Computed values

- wurtzite-stannite Ag$_{2}$GeS$_{4}$Zn: DFT (r2SCAN) shear modulus 19.9 GPa, Young's modulus of elasticity 54.1 GPa, transverse contraction ratio 0.36, ρ$_{calc}$ 4.66 g/cm³, bulk modulus of elasticity 63.6 GPa, universal anisotropy index A^U 0.50; vs expt.: Ag2GeS4Zn (tetragonal): density = 4.6799 g/cm³ (calculated from X-ray cell)
- FeNiRhPd [Pmmm]: DFT (r2SCAN) shear modulus 87.8 GPa, Young's modulus of elasticity 230 GPa, transverse contraction ratio 0.31, ρ$_{calc}$ 10.3 g/cm³, bulk modulus of elasticity 205 GPa, universal anisotropy index A^U 1.9
- cubic CdF$_{3}$K: DFT (r2SCAN) shear modulus 24.0 GPa, Young's modulus of elasticity 64.1 GPa, transverse contraction ratio 0.34, ρ$_{calc}$ 4.10 g/cm³, bulk modulus of elasticity 65.8 GPa, universal anisotropy index A^U 1.8
- B$_{6}$GaO$_{18}$Sr$_{6}$Y [R$\bar{3}$]: DFT (r2SCAN) shear modulus 48.4 GPa, Young's modulus of elasticity 123 GPa, transverse contraction ratio 0.27, ρ$_{calc}$ 4.40 g/cm³, bulk modulus of elasticity 89.4 GPa, universal anisotropy index A^U 0.25
- Hf$_{7}$TiO$_{16}$ (hafnium titanium oxide) [P1]: DFT (r2SCAN) shear modulus 102 GPa, Young's modulus of elasticity 252 GPa
- Sr$_{2}$Pt$_{4}$As$_{3}$ (strontium platinum arsenide) [I$\bar{4}$m2]: DFT (r2SCAN) shear modulus 23.8 GPa, Young's modulus of elasticity 66.7 GPa, transverse contraction ratio 0.40, ρ$_{calc}$ 10.5 g/cm³, bulk modulus of elasticity 110 GPa, universal anisotropy index A^U 5.7
- C$_{3}$N$_{3}$P$_{2}$Ti$_{8}$ [P$\bar{3}$m1]: DFT (r2SCAN) shear modulus 164 GPa, Young's modulus of elasticity 399 GPa, transverse contraction ratio 0.22, ρ$_{calc}$ 4.92 g/cm³, bulk modulus of elasticity 234 GPa, universal anisotropy index A^U 0.10
- Ru-Cu-Zn compound RuCuZn$_{6}$ [Cmmm]: DFT (r2SCAN) shear modulus 44.9 GPa, Young's modulus of elasticity 121 GPa, transverse contraction ratio 0.35, ρ$_{calc}$ 8.62 g/cm³, bulk modulus of elasticity 130 GPa, universal anisotropy index A^U 5.8
- Cu$_{2}$Se$_{2}$SiTe$_{2}$Zn [Fmm2]: DFT (r2SCAN) shear modulus 29.0 GPa, Young's modulus of elasticity 75.4 GPa, transverse contraction ratio 0.30, ρ$_{calc}$ 5.53 g/cm³, bulk modulus of elasticity 62.5 GPa, universal anisotropy index A^U 0.74
- Hf-Cr-Fe-Al compound Hf$_{4}$CrFeAl$_{6}$ [P$\bar{3}$m1]: DFT (r2SCAN) shear modulus 98 GPa, Young's modulus of elasticity 233 GPa
- AlGeSiTe [P-3m1]: r2SCAN+rVV10 shear modulus 26 GPa, Young's modulus of elasticity 64 GPa
- Zn$_{2}$SnSe$_{4}$ (zinc tin selenide) [I$\bar{4}$2m]: r2SCAN+rVV10 shear modulus 23 GPa, Young's modulus of elasticity 58 GPa
- γ-F$_{6}$Na$_{2}$Zr: DFT (r2SCAN) shear modulus 22.2 GPa, Young's modulus of elasticity 57.5 GPa, transverse contraction ratio 0.29, ρ$_{calc}$ 3.53 g/cm³, bulk modulus of elasticity 45.8 GPa, universal anisotropy index A^U 0.52
- Cd$_{2}$O$_{5}$Si [Imm2]: DFT (r2SCAN) shear modulus 16 GPa, Young's modulus of elasticity 44 GPa
- CdCu$_{2}$Se$_{3}$SnTe [Cm]: r2SCAN+rVV10 shear modulus 20.9 GPa, Young's modulus of elasticity 56.2 GPa, transverse contraction ratio 0.34, ρ$_{calc}$ 5.88 g/cm³, bulk modulus of elasticity 60.0 GPa, universal anisotropy index A^U 0.96
- Y-Pd-Au compound YPd$_{2}$Au$_{4}$ [I4/mmm]: DFT (r2SCAN) shear modulus 35.2 GPa, Young's modulus of elasticity 97.4 GPa, transverse contraction ratio 0.39, ρ$_{calc}$ 14 g/cm³, bulk modulus of elasticity 142 GPa, universal anisotropy index A^U 1.1
- Ti8C3ON4 [R-3m]: DFT (r2SCAN) shear modulus 196 GPa, Young's modulus of elasticity 476 GPa, transverse contraction ratio 0.21, ρ$_{calc}$ 5.23 g/cm³, bulk modulus of elasticity 275 GPa, universal anisotropy index A^U 0.02
- MnGa2Cl8 [Pc]: r2SCAN+U+rVV10 shear modulus 8.6 GPa, Young's modulus of elasticity 21.6 GPa, transverse contraction ratio 0.26, ρ$_{calc}$ 2.83 g/cm³, bulk modulus of elasticity 14.0 GPa, universal anisotropy index A^U 0.47
- Rh$_{4}$Cu$_{3}$Sb (rhodium copper antimonide) [I4/mmm]: DFT (r2SCAN) shear modulus 58.6 GPa, Young's modulus of elasticity 161 GPa, transverse contraction ratio 0.37, ρ$_{calc}$ 11 g/cm³, bulk modulus of elasticity 207 GPa, universal anisotropy index A^U 4.4
- MnFeNb$_{4}$O$_{12}$ (manganese iron niobium oxide) [P2$_{1}$]: r2SCAN+U shear modulus 59.8 GPa, Young's modulus of elasticity 158 GPa, transverse contraction ratio 0.33, ρ$_{calc}$ 5.32 g/cm³, bulk modulus of elasticity 151 GPa, universal anisotropy index A^U 0.14
- Zr-V-Ir compound Zr$_{2}$V$_{3}$Ir [R$\bar{3}$m]: DFT (r2SCAN) shear modulus 75.4 GPa, Young's modulus of elasticity 199 GPa, transverse contraction ratio 0.32, ρ$_{calc}$ 8.84 g/cm³, bulk modulus of elasticity 187 GPa, universal anisotropy index A^U 0.16
- Sr-Rh-Pt-Ga compound Sr$_{2}$Rh$_{3}$PtGa$_{4}$ [P$\bar{4}$m2]: DFT (r2SCAN) shear modulus 34.8 GPa, Young's modulus of elasticity 94.3 GPa, transverse contraction ratio 0.35, ρ$_{calc}$ 8.35 g/cm³, bulk modulus of elasticity 108 GPa, universal anisotropy index A^U 0.17
- C$_{4}$F$_{9}$KO$_{3}$S [P$\bar{1}$]: r2SCAN+rVV10 shear modulus 7.9 GPa, Young's modulus of elasticity 20.7 GPa, transverse contraction ratio 0.31, ρ$_{calc}$ 2.51 g/cm³, bulk modulus of elasticity 17.9 GPa, universal anisotropy index A^U 1.0
- MnNbSe4 [P2/m]: r2SCAN+rVV10 shear modulus 19.4 GPa, Young's modulus of elasticity 49.2 GPa, transverse contraction ratio 0.27, ρ$_{calc}$ 5.74 g/cm³, bulk modulus of elasticity 31.0 GPa, universal anisotropy index A^U 2.1
- AlC$_{4}$NSi$_{4}$ [Pmn2$_{1}$]: r2SCAN+rVV10 shear modulus 185 GPa, Young's modulus of elasticity 435 GPa
- LaMgPd2Zn2 [P-3m1]: DFT (r2SCAN) shear modulus 30.7 GPa, Young's modulus of elasticity 82.3 GPa, transverse contraction ratio 0.34, ρ$_{calc}$ 7.23 g/cm³, bulk modulus of elasticity 84.8 GPa, universal anisotropy index A^U 0.33
- Ba$_{2}$Mg$_{12}$Si$_{7}$ (barium magnesium silicide) [P$\bar{3}$]: DFT (r2SCAN) shear modulus 42.9 GPa, Young's modulus of elasticity 101 GPa, transverse contraction ratio 0.18, ρ$_{calc}$ 2.72 g/cm³, bulk modulus of elasticity 52.8 GPa, universal anisotropy index A^U 0.05
- Pd$_{3}$Te (palladium telluride) [Fm$\bar{3}$m]: DFT (r2SCAN) shear modulus 20.1 GPa, Young's modulus of elasticity 57.7 GPa, transverse contraction ratio 0.43, ρ$_{calc}$ 11 g/cm³, bulk modulus of elasticity 146 GPa, universal anisotropy index A^U 21
- Ca-Zn compound Ca$_{4}$Zn$_{3}$ [R$\bar{3}$m]: DFT (r2SCAN) shear modulus 17.8 GPa, Young's modulus of elasticity 44.1 GPa, transverse contraction ratio 0.24, ρ$_{calc}$ 3.05 g/cm³, bulk modulus of elasticity 28.6 GPa, universal anisotropy index A^U 0.06
- V-W-Mo compound VWMo$_{4}$ [Cmmm]: DFT (r2SCAN) shear modulus 123 GPa, Young's modulus of elasticity 320 GPa, transverse contraction ratio 0.30, ρ$_{calc}$ 11.2 g/cm³, bulk modulus of elasticity 270 GPa, universal anisotropy index A^U 0.25
- Li2CaSiO4 [I-42m]: DFT (r2SCAN) shear modulus 60.4 GPa, Young's modulus of elasticity 151 GPa, transverse contraction ratio 0.25, ρ$_{calc}$ 2.97 g/cm³, bulk modulus of elasticity 97.2 GPa, universal anisotropy index A^U 0.95
- Ba$_{2}$Mn$_{2}$NP$_{2}$ [C2/m]: DFT (r2SCAN) shear modulus 36.2 GPa, Young's modulus of elasticity 89.0 GPa, transverse contraction ratio 0.23, ρ$_{calc}$ 5.12 g/cm³, bulk modulus of elasticity 55.1 GPa, universal anisotropy index A^U 0.54